Calculated properties

Calculations on V2GaC (space group R-3m) with PET-OMat-S (machine-learned potential) yield a unit cell volume (hexagonal axes, 12 atoms) of 146.0 Å³. Calculations on BaCu2Si (space group P63/mmc) with DFT (r2SCAN) yield a unit cell volume (8 atoms) of 169.8 Å³ and a volume per atom of 21.23 Å³. With DFT-PBE, we obtain for eta2-AlCu a unit cell volume of 283.7 Å³, a number of atoms in the cell of 20 and a volume per atom of 14.19 Å³. Calculations on TcO3F (space group P21/c) with r2SCAN+rVV10 yield a unit cell volume (20 atoms) of 260.0 Å³. Calculations on FeSb2 (space group Pnnm) with PET-OMat-S (machine-learned potential) yield a unit cell volume (6 atoms) of 122.6 Å³ and a volume per atom of 20.44 Å³. With DFT (r2SCAN), we obtain for Cd3ZnSe4 (space group Pc) a unit cell volume of 435.9 Å³ and a number of formula units Z of 2. With hybrid DFT (HSE06), we obtain for HfSi (space group F-43m) a unit cell volume of 223.2 Å³ and a number of atoms in the cell of 8. With DFT (r2SCAN), we obtain for K2Cu2ThS4 (space group C2/m) a unit cell volume of 416.2 Å³, a number of formula units Z of 2 and a volume per atom of 23.12 Å³. Calculations on HfV3C3Si (space group R3m) with DFT (r2SCAN) yield a unit cell volume (hexagonal axes) of 268.3 Å³ and a number of formula units Z of 3. Calculations on CdHgTe2 (space group Pmn21) with DFT (r2SCAN) yield a unit cell volume of 283.0 Å³ and a number of atoms in the cell of 8. With SOGGA, we obtain for Ba2AlNbO6 (space group Fm-3m) a unit cell volume (Z = 4) of 496.0 Å³ and a volume per atom of 12.40 Å³. With DFT (r2SCAN), we obtain for Li2CuIn2AlTe6 (space group I-42d) a unit cell volume (Z = 4) of 1489 Å³. Calculations on Rb2TlCr3F12 (space group R-3m) with PBE+U yield a unit cell volume (hexagonal axes, 54 atoms) of 929.3 Å³. With PET-OMat-S+D3(BJ) (machine-learned potential), we obtain for K2AgSb (space group Cmcm) a unit cell volume (16 atoms) of 526.6 Å³ and a volume per atom of 32.91 Å³. Calculations on TiNbSi (space group I4mm) with MACE-MPA-0 (machine-learned potential) yield a unit cell volume of 95.71 Å³ and a number of atoms in the cell of 6. Calculations on SrLaFe2O6 (space group Fm-3m) with SevenNet-l3i5 (machine-learned potential) yield a unit cell volume (40 atoms) of 482.0 Å³. Calculations on NaPSe2 (space group Pm) with r2SCANh yield a unit cell volume of 99.36 Å³ and a number of atoms in the cell of 4. Calculations on Nb2MnSi2 (space group P4/mbm) with DFT (r2SCAN) yield a unit cell volume (10 atoms) of 149.9 Å³. With DFT (LDA), we obtain for HfPtSi (space group F-43m) a unit cell volume (12 atoms) of 216.9 Å³. Calculations on NiCu3 (space group Cmmm) with EAM (force field) yield a unit cell volume (Z = 2) of 92.84 Å³. Calculations on fluorite-type MgH2 with DFT (r2SCAN) yield a unit cell volume (Z = 4) of 104.7 Å³ and a volume per atom of 8.723 Å³. Calculations on Y2Bi12SnRuO24 (space group R-3) with DFT (r2SCAN) yield a unit cell volume (hexagonal axes) of 2021 Å³ and a number of formula units Z of 3. Calculations on Cs2MgZnF6 (space group R-3m) with DFT (r2SCAN) yield a unit cell volume (hexagonal axes) of 951.6 Å³, a number of formula units Z of 6 and a volume per atom of 15.86 Å³. With DFT (r2SCAN), we obtain for TiNb2PtCu6 (space group P4mm) a unit cell volume of 136.8 Å³ and a number of formula units Z of 1.